| Formula | Space group | Theory | Total spin moment [μB per formula unit] |
|---|---|---|---|
| sodium indium oxide (NaInO) | Cmcm | r2SCAN | 0.00 |
| palladium copper germanide (Pd<sub>5</sub>Cu<sub>2</sub>Ge) | Pbam | r2SCAN | 0.00 |